Calculations on AmSi2 (space group I41/amd) with r2SCAN meta-GGA yield a reflectance at 450 nm of 49 %, a reflectance at 550 nm of 54 %, a reflectance at 633 nm of 55 % and a reflectance at 650 nm of 55 %. With r2SCAN meta-GGA, we obtain for BiIn5Ca6 (space group Cmmm) a reflectance at 450 nm of 55 %, a reflectance at 550 nm of 57 %, a reflectance at 633 nm of 65 % and a reflectance at 650 nm of 65 %. Calculations on ZnZr5 (space group Cmmm) with r2SCAN meta-GGA yield a reflectance at 450 nm of 56 %, a reflectance at 550 nm of 58 %, a reflectance at 633 nm of 62 % and a reflectance at 650 nm of 63 %. Calculations on Al2Au2Ag (space group P-1) with r2SCAN meta-GGA yield a reflectance at 450 nm of 65 %, a reflectance at 550 nm of 63 %, a reflectance at 633 nm of 63 % and a reflectance at 650 nm of 63 %. With r2SCAN meta-GGA, we obtain for GaZn3Ba2 (space group Fmmm) a reflectance at 450 nm of 32 %, a reflectance at 550 nm of 55 %, a reflectance at 633 nm of 60 % and a reflectance at 650 nm of 61 %. Calculations on SnGa3Pd4Ca2 (space group P-4m2) with r2SCAN meta-GGA yield a reflectance at 450 nm of 57 %, a reflectance at 550 nm of 71 %, a reflectance at 633 nm of 75 % and a reflectance at 650 nm of 75 %. Calculations on TiSrAsF (space group P4/nmm) with r2SCAN meta-GGA yield a reflectance at 450 nm of 29 %, a reflectance at 550 nm of 30 %, a reflectance at 633 nm of 32 % and a reflectance at 650 nm of 30 %. Calculations on InPd15Sc4 (space group P4/mmm) with r2SCAN meta-GGA yield a reflectance at 450 nm of 69 %, a reflectance at 550 nm of 60 %, a reflectance at 633 nm of 52 % and a reflectance at 650 nm of 51 %. With r2SCAN meta-GGA, we obtain for Sn5Ca (space group Immm) a reflectance at 450 nm of 77 %, a reflectance at 550 nm of 75 %, a reflectance at 633 nm of 78 % and a reflectance at 650 nm of 79 %. Calculations on Co2Fe7 (space group P-3m1) with r2SCAN meta-GGA yield a reflectance at 450 nm of 51 %, a reflectance at 550 nm of 56 %, a reflectance at 633 nm of 56 % and a reflectance at 650 nm of 56 %. With r2SCAN meta-GGA, we obtain for In7MgBa2 (space group P-4m2) a reflectance at 450 nm of 62 %, a reflectance at 550 nm of 58 %, a reflectance at 633 nm of 59 % and a reflectance at 650 nm of 60 %. With r2SCAN meta-GGA, we obtain for Cu3MgSr2As4 (space group P-4m2) a reflectance at 450 nm of 37 %, a reflectance at 550 nm of 34 %, a reflectance at 633 nm of 29 % and a reflectance at 650 nm of 29 %. With r2SCAN meta-GGA, we obtain for Cu3GeSeS3 (space group Cm) a reflectance at 450 nm of 20 %, a reflectance at 550 nm of 25 %, a reflectance at 633 nm of 23 % and a reflectance at 650 nm of 22 %. With r2SCAN meta-GGA, we obtain for CaMg2Pd2Sn2 (space group R-3m) a reflectance at 450 nm of 28 %, a reflectance at 550 nm of 37 %, a reflectance at 633 nm of 63 % and a reflectance at 650 nm of 65 %. With r2SCAN meta-GGA, we obtain for CoFeSrSi2 (space group I-4m2) a reflectance at 450 nm of 38 %, a reflectance at 550 nm of 42 %, a reflectance at 633 nm of 40 % and a reflectance at 650 nm of 42 %. Calculations on TiTa3Cr8 (space group P3m1) with r2SCAN meta-GGA yield a reflectance at 450 nm of 64 %, a reflectance at 550 nm of 62 %, a reflectance at 633 nm of 61 % and a reflectance at 650 nm of 61 %. Calculations on IrNbCa (space group P4/nmm) with r2SCAN meta-GGA yield a reflectance at 450 nm of 33 %, a reflectance at 550 nm of 39 %, a reflectance at 633 nm of 43 % and a reflectance at 650 nm of 43 %. Calculations on Y4SbSe2 (space group Cmcm) with r2SCAN+rVV10 yield a reflectance at 450 nm of 30 %, a reflectance at 550 nm of 38 %, a reflectance at 633 nm of 45 % and a reflectance at 650 nm of 46 %. With r2SCAN meta-GGA, we obtain for AlZnAg6 (space group P4/mmm) a reflectance at 450 nm of 66 %, a reflectance at 550 nm of 78 %, a reflectance at 633 nm of 78 % and a reflectance at 650 nm of 81 %. With r2SCAN meta-GGA, we obtain for NiSc2Si (space group P21/m) a reflectance at 450 nm of 48 %, a reflectance at 550 nm of 50 %, a reflectance at 633 nm of 53 % and a reflectance at 650 nm of 54 %. Calculations on Zn4Zr3Mg (space group I4/mmm) with r2SCAN meta-GGA yield a reflectance at 450 nm of 52 %, a reflectance at 550 nm of 54 %, a reflectance at 633 nm of 54 % and a reflectance at 650 nm of 54 %. Calculations on NbZn15 (space group P-6m2) with r2SCAN meta-GGA yield a reflectance at 450 nm of 71 %, a reflectance at 550 nm of 68 %, a reflectance at 633 nm of 68 % and a reflectance at 650 nm of 69 %. Calculations on Ba2Pt3AgZn4 (space group P-4m2) with r2SCAN meta-GGA yield a reflectance at 450 nm of 50 %, a reflectance at 550 nm of 53 %, a reflectance at 633 nm of 60 % and a reflectance at 650 nm of 62 %. Calculations on Ga2Cu3Ca (space group P6/mmm) with r2SCAN meta-GGA yield a reflectance at 450 nm of 56 %, a reflectance at 550 nm of 55 %, a reflectance at 633 nm of 57 % and a reflectance at 650 nm of 58 %.